Calculated properties

When ZnAu2Sc (P4/mmm) is calculated with r2SCAN, the quadrupole coupling size (Zn) is 1.72 MHz and the highest NQR line (Zn) is 0.516 MHz. When KAsSeS (Cc) is calculated with r2SCAN+rVV10, the quadrupole coupling size (S) is 29.8 MHz and the highest NQR line (S) is 14.9 MHz. We ran r2SCAN on NbTa14Hf (Cmmm) and found that its quadrupole coupling size (Nb) is 13.5 MHz and its highest NQR line (Nb) is 2.18 MHz. We ran r2SCAN on Zn2Rh5Cr (I4/mmm) and found that its quadrupole coupling size (Zn) is 4.13 MHz and its highest NQR line (Zn) is 1.24 MHz. We ran r2SCAN+rVV10 on N2H8S2O8 (P21/c) and found that its quadrupole coupling size (S) is 12.7 MHz and its highest NQR line (S) is 6.39 MHz. We ran r2SCAN+rVV10 on SrLuCuTeSe2 (Cmcm) and found that its quadrupole coupling size (Lu) is 381 MHz, its highest NQR line (Lu) is 79.3 MHz, its field gradient Vzz (Cu) is 1.78 ×10²¹ V/m², its field gradient's asymmetry (Cu) is 0.30, its quadrupole coupling size (Cu) is 9.48 MHz and its highest NQR line (Cu) is 4.81 MHz. When Cu4SrP2 (P42/mnm) is calculated with r2SCAN, the quadrupole coupling size (Cu) is 7.74 MHz, the highest NQR line (Cu) is 3.89 MHz, the field gradient Vzz (P) is -7.25 ×10²¹ V/m² and the field gradient's asymmetry (P) is 0.59. When BaSrGa2 (P4/mmm) is calculated with r2SCAN, the quadrupole coupling size (Sr) is 27.7 MHz, the highest NQR line (Sr) is 4.62 MHz, the field gradient Vzz (Ga) is -1.36 ×10²¹ V/m², the field gradient's asymmetry (Ga) is 0.00, the quadrupole coupling size (Ga) is 5.60 MHz and the highest NQR line (Ga) is 2.80 MHz. When C8H9NOS (P-1) is calculated with r2SCAN+rVV10, the quadrupole coupling size (N) is 3.81 MHz, the highest NQR line (N) is 3.25 MHz, the field gradient Vzz (S) is 20.3 ×10²¹ V/m², the field gradient's asymmetry (S) is 0.65, the quadrupole coupling size (S) is 34.1 MHz and the highest NQR line (S) is 18.2 MHz. When Zr2Co2Zn3 (C2/m) is calculated with r2SCAN, the quadrupole coupling size (Co) is 28.6 MHz and the highest NQR line (Co) is 6.13 MHz. We ran r2SCAN on VTaTh2N6 (P21/c) and found that its quadrupole coupling size (Ta) is 562 MHz, its highest NQR line (Ta) is 114 MHz, its field gradient Vzz (V) is 1.60 ×10²¹ V/m², its field gradient's asymmetry (V) is 0.88, its quadrupole coupling size (V) is 2.01 MHz and its highest NQR line (V) is 0.394 MHz. When TiPd3Zn2 (P4/mmm) is calculated with r2SCAN, the quadrupole coupling size (Zn) is 2.72 MHz and the highest NQR line (Zn) is 0.815 MHz. When In5PdMg2 (Cmcm) is calculated with r2SCAN, the quadrupole coupling size (Pd) is 50.7 MHz and the highest NQR line (Pd) is 14.1 MHz.